Computed values

Q: What does DFT (PBEsol) give for an Au atom occupying an Ag lattice site (Au_Ag) (7-fold site) in rhombohedral Ag8LaTe6 (space group R-3) (1 in every 16 substituted)?
A: The density of states within about 0.4 eV of the Fermi level is 0.355 states/eV per atom.

Q: What does hybrid DFT (HSE06) give for tetragonal Ge3C2 (space group I-4m2)?
A: The density of states within about 0.4 eV of the Fermi level is 0.045 states/eV per atom.

Q: What does hybrid DFT (HSE06) give for a neutral Rh-on-Y antisite (Rh_Y) in tetragonal SnRh2Y (space group P4/mmm) (simulation box of 32 atoms)?
A: The density of states within about 0.4 eV of the Fermi level is 0.375 states/eV per atom.

Task: estimate the DFT (r2SCAN) result for a neutral Sb vacancy in Sc6Sb2As3Te (space group C2/m) (36-atom cell).
Answer: density of states within about 0.4 eV of the Fermi level 0.367 states/eV per atom

Task: estimate the SG4 result for an Ag atom occupying a Pt lattice site (Ag_Pt) (site 4 of 4) in tetragonal Sn2CuPt9 (space group P4/mmm) (1 in every 18 substituted).
Answer: density of states within about 0.4 eV of the Fermi level 0.710 states/eV per atom

Q: What does hybrid DFT (HSE06) give for Cd substituting for Au in RhNiAuIn (space group F-43m) (1 in 8)?
A: The density of states within about 0.4 eV of the Fermi level is 0.267 states/eV per atom.

Q: What does DFT (r2SCAN) give for an In atom occupying a Ga lattice site (In_Ga) in cubic GaZnCoRh (space group F-43m) (1 in every 8 substituted)?
A: The density of states within about 0.4 eV of the Fermi level is 0.491 states/eV per atom.

Q: What does BEEF-vdW give for Ge substituting for Ga in Y2Cu4GaAl3 (space group P-4m2) (1 in 4)?
A: The density of states within about 0.4 eV of the Fermi level is 0.483 states/eV per atom.

Task: estimate the DFT-LDA result for an Ag atom occupying a Pd lattice site (Ag_Pd) in rhombohedral GaPd2RhSc4 (space group R-3m) (1 in every 8 substituted).
Answer: density of states within about 0.4 eV of the Fermi level 0.659 states/eV per atom

Q: What does r2SCAN+SOC give for a neutral Zn-on-Ir antisite (Zn_Ir) in cubic ZnIr2Zr (space group Fm-3m) (simulation box of 32 atoms)?
A: The density of states within about 0.4 eV of the Fermi level is 0.226 states/eV per atom.

Task: estimate the rev-vdW-DF2 result for tetragonal Nb4SiBi2 (space group I4/mcm).
Answer: density of states within about 0.4 eV of the Fermi level 0.589 states/eV per atom

Q: What does DFT (r2SCAN) give for trigonal Ni3Co2Fe3 (space group P3m1)?
A: The density of states within about 0.4 eV of the Fermi level is 0.882 states/eV per atom, the spin polarisation near the Fermi level is -69.84 % and the largest spin moment on one atom is 2.771 μB.

Q: What does r2SCAN-L give for tetragonal CoRuSr2Si2 (space group P-4m2)?
A: The density of states within about 0.4 eV of the Fermi level is 0.586 states/eV per atom.

Q: What does r2SCAN+rVV10+SOC give for rhombohedral NbTi2Zr4N7 (space group R-3m)?
A: The density of states within about 0.4 eV of the Fermi level is 0.378 states/eV per atom.

Task: estimate the hybrid DFT (HSE06) result for rhombohedral Ta3TiMg3N8 (space group R-3m).
Answer: density of states within about 0.4 eV of the Fermi level 0.146 states/eV per atom

Q: What does hybrid DFT (HSE06) give for monoclinic Cu2Ni3Co3Nb4 (space group Pm) (biaxially strained by +1.6% in the (001) plane) (remark: doubtful: this method may have relaxed the cell to another structure than the given one)?
A: The density of states within about 0.4 eV of the Fermi level is 0.785 states/eV per atom.

Q: What does BLYP give for FeIr3 (space group R-3m)?
A: The density of states within about 0.4 eV of the Fermi level is 1.279 states/eV per atom, the spin polarisation near the Fermi level is 19.19 % and the largest spin moment on one atom is 2.608 μB.

Task: estimate the DFT (r2SCAN) result for cubic AlCoMoTi (space group F-43m).
Answer: density of states within about 0.4 eV of the Fermi level 0.588 states/eV per atom, spin polarisation near the Fermi level 10.71 % and largest spin moment on one atom 1.839 μB

Q: What does r2SCAN+rVV10 give for orthorhombic WNb2TaS8 (space group Imm2)?
A: The density of states within about 0.4 eV of the Fermi level is 0.542 states/eV per atom.

Q: What does hybrid DFT (HSE06) give for a Cu atom occupying an Ir lattice site (Cu_Ir) in D019 Ir3Mo (1 in every 18 substituted)?
A: The density of states within about 0.4 eV of the Fermi level is 0.486 states/eV per atom.

Task: estimate the hybrid DFT (HSE06) result for rhombohedral Zn7Nb6 (space group R-3m).
Answer: density of states within about 0.4 eV of the Fermi level 0.435 states/eV per atom

Q: What does DFT (PBEsol) give for orthorhombic Al6Ag6Ti (space group Immm) (lattice fixed to that of TiCu6Al6)?
A: The density of states within about 0.4 eV of the Fermi level is 0.349 states/eV per atom.

Q: What does SOGGA give for cubic Ru6Sc2B (space group Fm-3m)?
A: The density of states within about 0.4 eV of the Fermi level is 1.275 states/eV per atom.

Task: estimate the DFT (PBEsol) result for CoPdB2 (space group P21/c) (+1% uniaxial strain along [010]).
Answer: density of states within about 0.4 eV of the Fermi level 0.477 states/eV per atom, energy relative to the unstrained cell 0.613 meV/atom and uniaxial stress, positive in tension 2.155 GPa

Task: estimate the SOGGA result for monoclinic Zn2LaSrSi2 (space group C2/m).
Answer: density of states within about 0.4 eV of the Fermi level 0.406 states/eV per atom

Task: estimate the DFT-LDA result for MoPd2Zn (space group I4/mmm).
Answer: density of states within about 0.4 eV of the Fermi level 1.002 states/eV per atom

Task: estimate the hybrid DFT (HSE06) result for orthorhombic AgCu3Ni4Co4Al4 (space group Immm).
Answer: density of states within about 0.4 eV of the Fermi level 0.327 states/eV per atom, spin polarisation near the Fermi level -6.16 % and largest spin moment on one atom 1.906 μB

Task: estimate the TM result for tetragonal Au3Mg4Ge (space group P4/mmm) (remark: doubtful).
Answer: density of states within about 0.4 eV of the Fermi level 0.278 states/eV per atom

Q: What does vdW-DF-C09 give for tetragonal WSiO4 (space group I4_1md) (lattice fixed to that of RuWO4)?
A: The density of states within about 0.4 eV of the Fermi level is 0.595 states/eV per atom.

Q: What does DFT (r2SCAN) give for orthorhombic Zn3Pd2NiRh3Al3 (space group Imm2)?
A: The density of states within about 0.4 eV of the Fermi level is 0.375 states/eV per atom and the highest zone-centre vibration of the computed cell is 312.1 cm⁻¹.

Q: What does r2SCAN+SOC give for a substitutional Pt atom (Pt_V) in bcc vanadium metal (12.5% Pt doping)?
A: The density of states within about 0.4 eV of the Fermi level is 1.092 states/eV per atom.

Q: What does DFT (r2SCAN) give for WRhAl2 (space group Cmmm)?
A: The density of states within about 0.4 eV of the Fermi level is 0.470 states/eV per atom, the shear modulus (Hill average) is 79.51 GPa, the Young's modulus (Hill average) is 211.3 GPa, the Poisson's ratio (Hill average) is 0.329, the longitudinal speed of sound in a polycrystal is 5.617 km/s and the transverse speed of sound in a polycrystal is 2.835 km/s.